Calculated properties

* Y4Se3 in Pm-3m: DFT (r2SCAN) net moment 0.00 μB/formula unit
* CoIr5Si3 in I-4m2: HSE12s (remark: doubtful; another spin order may be lower) net moment 1.80 μB/formula unit
* PbGd2F8 in C2/m: DFT (r2SCAN) net moment 0.00 μB/formula unit
* MnNiSe2 in P-3m1: DFT-PBEsol net moment 3.12 μB/formula unit
* Bi2MgMnS4Br2 in C2/m: DFT (r2SCAN) net moment 0.00 μB/formula unit
* Cs6RbS in C2/c: DFT (r2SCAN) net moment 0.00 μB/formula unit
* CaNi4O8 in R-3m: HISS (remark: other calculations of this phase find no net moment) net moment 2.00 μB/formula unit
* Rb2MnSnS4 in I-4: r2SCAN+rVV10 net moment 0.00 μB/formula unit
* Ti2Zn3Si in P4/mmm: DFT (r2SCAN) (remark: the magnetic order is undecided) net moment 0.46 μB/formula unit
* La8Ni4Br7 in C2/m: DFT (r2SCAN) (remark: the magnetic order is undecided) net moment 0.00 μB/formula unit
* Ti2Co3CuGa2 in Pn-3m: DFT-PBEsol net moment 1.3 μB/formula unit
* L10 FePd in P4/mmm: DFT-PBE net moment 3.25 μB/formula unit
* YC2 in Cmcm: DFT (r2SCAN) net moment 0.00 μB/formula unit
* RbCuFeF6 in C2/c: DFT (r2SCAN) net moment 0.00 μB/formula unit
* LaN in R3m: r2SCAN+rVV10 net moment 0.00 μB/formula unit
* LaVF6 in Fm-3m: r2SCAN+U net moment 2.0 μB/formula unit
* Ga5As3S3 in Pmm2: r2SCAN+rVV10 net moment 0.00 μB/formula unit
* rhombohedral SrUO4: DFT (r2SCAN) net moment 0.00 μB/formula unit
* Tb4Pt3Zn in Pm: DFT (r2SCAN) (remark: 4f moments left out) net moment 0.00 μB/formula unit
* NaLu(SO4)2 in I-4: DFT (r2SCAN) net moment 0.00 μB/formula unit
* LaGaSn in P3m1: DFT (r2SCAN) net moment 0.00 μB/formula unit
* YTa2O5N in Pna2_1: DFT (r2SCAN) net moment 0.00 μB/formula unit
* ZnF2 in I4_1/amd: DFT (r2SCAN) net moment 0.00 μB/formula unit
* Sb2Te3 in P-3m1: r2SCAN+rVV10 net moment 0.00 μB/formula unit
* KCu4AsS4 in P2_1: DFT (r2SCAN) net moment 0.00 μB/formula unit
* BaFeH8 in I-4m2: DFT (r2SCAN) net moment 0.00 μB/formula unit
* CoSb2 in P2_12_12: DFT (r2SCAN) net moment 0.00 μB/formula unit
* Sc3O2S2 in R-3m: DFT (r2SCAN) net moment 0.00 μB/formula unit
* NaRh2ZnAs in I4/mmm: r2SCAN+rVV10 net moment 0.00 μB/formula unit
* Al2Ge in P-4m2: DFT (r2SCAN) net moment 0.00 μB/formula unit
* Ti3WN6 in Cm: DFT (r2SCAN) net moment 0.00 μB/formula unit
* In2B3 in Fm-3: DFT (r2SCAN) net moment 0.00 μB/formula unit